formula; symmetry; theory; remark; total magnetic moment [μB/formula unit]
TiV₄₇Ga₁₅BC₁₆; P1; r²SCAN; -; 0.00
Sr2NiRuO6; P4/mbm; r²SCAN; the magnetic order is undecided; 3.82